First-principles data

Crystal	Symmetry	System	Theory	Remark	Electron band mass [mₑ]
triclinic Zn2(BO3)(OH)·H2O	P1, no. 1	-	r²SCAN+rVV10	-	0.50
monoclinic Cd2ZnAsI3	Pm, no. 6	-	r²SCAN+rVV10	-	0.18
trigonal Be3Cd3SeTe5	P3m1, no. 156	with the lattice vectors of Be3Zn3SeTe5	HSEsol	-	0.24
orthorhombic CdHg2S2Se	Cmc2_1, no. 36	-	r²SCAN+D3(BJ)	doubtful: the gap is so narrow that the bands may be inverted	0.04
tetragonal K2AlTlTe4 (potassium aluminum thallium telluride)	I-42m, no. 121	-	r²SCAN+D3(BJ)	-	0.33
triclinic C11H12ClFN2O2	P-1, no. 2	-	r²SCAN+rVV10	-	6.30
orthorhombic GaGeF5	Immm, no. 71	-	r2SCAN	-	0.82
cubic Rb3NbPo4	I-43m, no. 217	-	r²SCAN+rVV10	-	0.92